First-principles data

[SevenNet-l3i5 (machine-learned potential)] cubic HgScPd2 (Fm-3m): volume of the unit cell (16 atoms) = 286.2 Å³